Simulation summary

RuRhAl2 in P4/mmm | DFT-PBE (remark: without LO-TO splitting) | highest zone-center phonon frequency 339 cm-1
YScInN3 in I4mm | DFT-PBEsol (remark: without LO-TO splitting) | highest zone-center phonon frequency 576 cm-1